First-principles data

With BEEF-vdW, we obtain for Ti3MoCo4 (R-3m) a volume per atom of 13 Å3/atom.

With r2SCAN shifted to the HSE06 gap+SOC, we obtain for CsRhTe2 (R-3m) a refractive index perpendicular to the c axis at 589 nm of 4.11 and a refractive index for 589 nm light polarised parallel to the c-axis of 3.51.

With r2SCAN, we obtain for YFeC (Imma) a volume per atom of 16 Å3/atom.

With strained cells' levels (r2SCAN, without spin-orbit coupling), we obtain for Li2MgSiS4 (Pmn2_1) a hole deformation potential Ξ_h of 3.0 eV.

With r2SCAN+rVV10, we obtain for TiN (001) deposited on fluorite-structured CdF2 (111) (remark: this method failed a lab check: a work of adhesion's change between two substrates) an interfacial work of separation of 1.25 J/m², an effective work of adhesion min(W_sep, 2γ_metal) of 1.25 J/m² and a θ_c of 107 °.

Calculations on EuPuF6 (R-3m) with r2SCAN+U yield a CIE 1976 lightness of 20, an a* coordinate in CIELAB color space of -2, a color parameter b* of 2 and a C* (CIELAB color) of 3.

Calculations on an electron trapped by its own lattice distortion in perovskite BaZrS3 (Pnma) with r2SCAN+rVV10 (remark: no self-trapped carrier was found) yield an energy gain of the trapped state over the delocalized state of 0.00 eV.

Calculations on electron carriers in Ag2CuAsSe4 (I-4) with HSE06+SOC yield a largest ratio of power factor to scattering time at 300 K of 4.2 ×10¹⁰ W/(m K² s), a largest ratio of power factor to scattering time at 600 K of 13 ×10¹⁰ W/(m K² s) and a largest ratio of power factor to scattering time at 900 K of 23 ×10¹⁰ W/(m K² s).

With r2SCAN+rVV10, we obtain for Ag3SbTe4 (Pmn2_1) an avg. Bader charge (Ag) of 0.14 e, an avg. Bader charge (Sb) of 0.55 e and an avg. Bader charge (Te) of -0.24 e.

With r2SCAN+SOC, we obtain for LiAg3O2 (Ibam) (remark: The undoped crystal's own electrons and holes change the coefficient by 10 μV/K or more up to 10¹⁸ per cm³ at 900 K, and the second set's often at heavier doping and lower temperature too. Those values hang on the gap, and on giving electrons and holes the same relaxation time. r2SCAN usually makes a gap too narrow. HSE06 gives these bands a gap of 1.83 eV) an intrinsic a-axis conductivity per unit relaxation time (σ_a/τ) at T = 600 K of 0.00026 ×10¹⁸ per Ω m s, an intrinsic a-axis conductivity per unit relaxation time (σ_a/τ) at T = 900 K of 0.012 ×10¹⁸ per Ω m s, a ratio of b-axis electrical conductivity to relaxation time at 600 K without doping of 0.00020 ×10¹⁸ per Ω m s, a ratio of b-axis electrical conductivity to relaxation time at 900 K without doping of 0.011 ×10¹⁸ per Ω m s, a σ_cc/τ at zero doping and T = 600 K of 0.00037 ×10¹⁸ per Ω m s and a σ_cc/τ at zero doping and T = 900 K of 0.018 ×10¹⁸ per Ω m s.

Calculations on CaPbMo2O8 (I-4) with LDA yield a hole effective mass (harmonic mean over directions) of 1.655 m₀ and a mixing energy relative to PbMoO4 and CaMoO4 in the I41/a structure of 8.304 meV per atom.

Calculations on Ta2Mn3Al (Cmmm) (+1.2% biaxial strain parallel to (001)) with PBEsol yield a net spin moment of 0.3 μB per atom.